HfSiGe2O8 [Pmmm] / PET-MAD-S 1.6 (machine-learned potential) / VRH shear modulus G 139.0 GPa / aggregate Young's modulus Y (VRH) 350.6 GPa / ν_H 0.261 / polycrystalline longitudinal elastic wave velocity v_l 7.985 km/s / aggregate shear-wave velocity V_S 4.541 km/s / θ_D from elastic constants 701.1 K
trigonal Cd5HgZn2Te8 [P3m1] / PET-OMAD-S (machine-learned potential) / VRH shear modulus G 14.91 GPa / aggregate Young's modulus Y (VRH) 39.95 GPa / stiffness matrix element C11 61.45 GPa / stiffness matrix element C12 34.62 GPa / stiffness matrix element C13 26.18 GPa / stiffness matrix element C33 78.76 GPa